Calculated properties

According to r2SCAN+U, FeOF (Pmn21) has a constant-volume specific heat (Cv, 298 K) of 0.654 J/g·K. According to r2SCAN+rVV10, AcClHI (#160) has a constant-volume specific heat (Cv, 298 K) of 0.203 J/g·K. At the DFT (r2SCAN) level, Gd2O2Te (I4/mmm) shows a constant-volume specific heat (Cv, 298 K) of 0.229 J/g·K. According to DFT (r2SCAN), BiCuO3 (#62) has a constant-volume specific heat (Cv, 298 K) of 0.302 J/g·K. At the DFT (r2SCAN) level, JDF-L1 (Na2TiSi4O11·2H2O) shows a constant-volume specific heat (Cv, 298 K) of 0.876 J/g·K. According to r2SCAN+U, O7Ti4 (#1) has a constant-volume specific heat (Cv, 298 K) of 0.679 J/g·K. According to DFT (r2SCAN), rutile-type F2Pd has a constant-volume specific heat (Cv, 298 K) of 0.456 J/g·K. According to r2SCAN+rVV10, r-BN (R3m) has a constant-volume specific heat (Cv, 298 K) of 0.781 J/g·K.